## Al<sub>2</sub>Te<sub>3</sub> (space group I4<sub>1</sub>md, No. 109)
DFT (LDA) results
cell volume V (20 atoms): 671.4 Å³

## Li<sub>3</sub>Ga (space group Fm-3m, No. 225)
DFT (LDA) results
volume of the unit cell: 238.3 Å³
number of atoms in the cell: 16
volume per atom: 14.89 Å³

## TiPtCuAl<sub>3</sub> (space group Amm2, No. 38)
EAM (force field) results
remark: doubtful: it relaxed to a cell whose proportions differ from the given one's by over 8%
unit cell volume: 183.7 Å³
number of formula units Z: 2

## MgAg<sub>2</sub> (space group C2/c, No. 15)
DFT-PBEsol results
unit cell volume (12 atoms): 206.6 Å³

## gamma-InSe
PBE+D3(BJ) results
volume of the conventional unit cell (hexagonal axes, 12 atoms): 351.8 Å³

## TiNbInC (space group P-6m2, No. 187)
DFT-PBE results
conventional cell volume (Z = 2): 123.9 Å³
volume per atom: 15.49 Å³

## SrTaP2O8 (space group C2/m)
DFT-HSE06 results
cell volume: 331.0 Å³
number of formula units Z: 2

## La<sub>2</sub>RuGaO<sub>6</sub> (space group P4/mmm, No. 123)
MACE-MPA-0 (machine-learned potential) results
conventional cell volume: 123.1 Å³
number of atoms in the cell: 10
volume per atom: 12.31 Å³

## Ag3SeO3F3 (space group R3)
DFT-r2SCAN results
volume of the conventional unit cell (hexagonal axes, Z = 3): 397.2 Å³
volume per atom: 13.24 Å³

## La<sub>4</sub>Se<sub>3</sub>S (space group Pm-3m, No. 221)
rev-vdW-DF2 results
cell volume: 221.4 Å³
number of formula units Z: 1

## MgCdZn<sub>2</sub>Se<sub>4</sub> (space group I-42m, No. 121)
DFT-HSE06 results
cell volume (16 atoms): 404.6 Å³
volume per atom: 25.29 Å³

## AgAl<sub>4</sub> (space group R-3m, No. 166)
DFT-r2SCAN results
unit-cell volume (hexagonal axes, Z = 3): 242.7 Å³

## BaLaCuTe<sub>3</sub> (space group Cmcm, No. 63)
DFT-PBE results
unit cell volume (Z = 4): 815.5 Å³
volume per atom: 33.98 Å³

## rhombohedral BaTiO3 (space group R3m)
DFT-PBE results
unit cell volume (hexagonal axes, Z = 3): 203.1 Å³
volume per atom: 13.54 Å³

## Y3Pt2Ge3 (space group Cmcm)
DFT-r2SCAN results
cell volume (32 atoms): 653.8 Å³

## α-ZrSi (space group Pnma)
DFT-PBE results
cell volume: 142.0 Å³
number of atoms in the cell: 8